Calculated properties

Q: What does r²SCAN give for BaGeO₂(OH)₂ (Cc, #9)?
A: The calculated least direct gap is 4.75 eV.

Task: estimate the DFT-LDA result for hexagonal GaTe (P63/mmc).
Answer: lowest optical phonon at the zone centre (negative if imaginary) 18.05 cm⁻¹

Q: What does r²SCAN give for Co₃Ir (P6₃/mmc, #194)?
A: The mean Bader charge (Co) is 0.26 e and the mean Bader charge (Ir) is -0.77 e.

Q: What does GGA-PBEsol give for WMn3B4 (Cmc21)?
A: The phonon-limited resistivity at 300 K along the best direction is 43.40 μΩ cm, the mean spin polarisation of a current that phonons alone scatter is -55 %, the size of the mean spin polarisation of a current that phonons alone scatter is 55 % and the largest spin polarisation along any direction of a current that phonons alone scatter is 77 %.

Q: What does HSE give for Rh3Zn2As (P-3m1)?
A: The density of states within about 0.2 eV of the Fermi level is 0.257 states/eV per atom.

Q: What does vdW-DF-cx give for SrIr2Zn (R-3m)?
A: The volume is 22.0 Å³ per atom.

Q: What does r²SCAN give for Sc₂S₃ (C2/c, #15)?
A: The gap slope with pressure is -48.1 meV/GPa, the calculated gap slope with log volume is 3.07 eV, the calculated least direct gap slope with log volume is 2.91 eV and the hydrostatic bulk modulus is 63.8 GPa.

Q: What does HSE give for Cs₈NaYZr₃As₈ (P222, #16)?
A: The calculated band gap is 1.21 eV.

Q: What does r²SCAN give for Hf₂FeZn (P4/mmm, #123)?
A: The calculated band gap with spin-orbit coupling is 0.00 eV.

Q: What does r²SCAN give for Cu₆MoO₈ (Pm-3, #200) (-1.2% [110] uniaxial strain)?
A: The calculated band gap is 0.00 eV.

Q: What does r²SCAN and r²SCAN+rVV10 give for CaSnSiS₄ (P2₁/m, #11) (remark: has imaginary modes)?
A: The electronic permittivity is 6.42, the refractive index is 2.53, the birefringence is 0.305, the reflectance below the gap is 0.188, the electronic polarisability is 24.6 Å³ per formula unit and the highest polar longitudinal frequency is 591 cm-1.

Q: What does r²SCAN+rVV10 give for Rb₅AgP₂ (P6₃/mmc, #194)?
A: The distance to the next valence band is 0.00 eV.

Task: estimate the r²SCAN+rVV10 result for C2H6BF4N5 (P-1).
Answer: electrons per atom (filled shells, C 2p) 1.9, band centre from the valence band top (filled shells, C 2p) -7.10 eV, electrons per atom (filled shells, H 1s) 0.4, band centre from the valence band top (filled shells, H 1s) -8.43 eV, electrons per atom (filled shells, B 2p) 0.8 and band centre from the valence band top (filled shells, B 2p) -7.70 eV

Task: estimate the GGA-PBEsol result for NaYCoWO6 (P21).
Answer: largest spin moment on one atom 2.489 μB

Q: What does r²SCAN give for Cu₁₂ZnGe₃ (P4/mmm, #123)?
A: The mean Bader basin volume (Cu) is 11.7 Å³, the mean Bader basin volume (Zn) is 11.8 Å³ and the mean Bader basin volume (Ge) is 14.8 Å³.

Task: estimate the r²SCAN+rVV10 result for cubic BP(111)B covered by hexagonal LaGa₂(0001).
Answer: shortest distance across 2.82 Å

Task: estimate the r²SCAN result for AgGa₂Al₃ (C2/m, #12).
Answer: density 5.50 g/cm³

Q: What does r²SCAN give for Er₃Fe₄Ge₄ (Immm, #71)?
A: The volume is 17.3 Å³ per atom.

Q: What does r²SCAN give for the (0001) face of LaNi₃ (R-3m, #166) (top layer half a plane of Ni, then La)?
A: The surface energy is 1.07 J/m².

Task: estimate the r²SCAN result for SrMgZn2Ga2 (P-3m1).
Answer: permittivity at 633 nm (ε1) 2.9 and permittivity at 633 nm (ε2) 27

Q: What does GGA-PBEsol give for ordered GaP₀.₅As₀.₂₅Sb₀.₂₅ (P3m1, #156) (+1% [1-100] uniaxial strain)?
A: The lowest optical phonon at the zone centre (negative if imaginary) is 39.77 cm⁻¹.

Q: What does r²SCAN+rVV10 with HSE06 band edges give for a silicon-on-aluminum substitution in InAl₂Sb₃ (Cc, #9) (site at 0.0 0.42 1.0, multiplicity 4, Wyckoff letter a)?
A: The transition level above valence band (+1/-1) is 1.35 eV and the transition level below conduction band (+1/-1) is 0.27 eV.

Task: estimate the r²SCAN result for alpha-BeH₂ (Ibam, #72) (at T = 300 K).
Answer: lattice thermal conductivity (a) 11 W/(m K), lattice thermal conductivity (b) 16 W/(m K) and lattice thermal conductivity (c) 18 W/(m K)

Q: What does r²SCAN give for LaScZn₂Ga₂ (P-3m1, #164)?
A: The mean Bader basin volume (La) is 24.7 Å³, the mean Bader basin volume (Sc) is 11.8 Å³, the mean Bader basin volume (Zn) is 19.1 Å³ and the mean Bader basin volume (Ga) is 23.2 Å³.

Task: estimate the r²SCAN+rVV10 result for C13H15ClO7 (P1).
Answer: mean electron effective mass 3.10 electron masses

Task: estimate the r²SCAN+rVV10 result for P₂Se (P2₁/m, #11) (at T = 600 K).
Answer: median speed (heat carriers along the best direction) 2.5 km/s and median lifetime (heat carriers along the best direction) 5.2 ps

Q: What does HSE06 with spin–orbit coupling give for valence-band holes in AgGaSeS (Cc, #9)?
A: The Seebeck coefficient at 900 K (doping 1e+18 per cm³) is 710 μV/K, the Seebeck coefficient at 900 K (doping 1e+19 per cm³) is 512 μV/K, the Seebeck coefficient at 900 K (doping 1e+20 per cm³) is 322 μV/K and the Seebeck coefficient at 900 K (doping 1e+21 per cm³) is 160 μV/K.

Task: estimate the r²SCAN result for FeRh5Pt6 (Immm).
Answer: nearest neighbours (Rh–Pt) 2.69 Å, nearest neighbours (Fe–Rh) 2.70 Å, nearest neighbours (Rh–Rh) 2.70 Å and nearest neighbours (Fe–Pt) 2.71 Å

Q: What does r²SCAN with HSE06 band edges give for a lithium-on-magnesium substitution in MgSeO₄ (Cmcm, #63) (chemical potential limit: equilibrium with host decomposition phases) (remark: further charges may be stable)?
A: The formation energy with Fermi level in mid gap is 0.50 eV.

Task: estimate the GGA-PBEsol result for ordered In₀.₆Al₀.₄Sb₀.₄As₀.₆ (R3m, #160).
Answer: calculated band gap 0.00 eV

Q: What does r²SCAN+D3(BJ) give for a sheet of 3R-WS2 (R3m) (4 layers)?
A: The cleavage energy is 0.49 J/m².

Q: What does r²SCAN with HSE06 band edges give for a gallium-site vacancy in Sr₃Ga₃SbSi₂O₁₄ (P321, #150) (optimal growth conditions for forming the defect)?
A: The formation energy with Fermi level at valence band top (charge +3) is 1.55 eV, the formation energy with Fermi level at valence band top (charge +2) is 2.36 eV, the formation energy with Fermi level at valence band top (charge +1) is 3.85 eV, the formation energy with Fermi level at valence band top (charge 0) is 6.46 eV, the formation energy with Fermi level at valence band top (charge -1) is 8.56 eV and the formation energy with Fermi level at valence band top (charge -2) is 10.36 eV.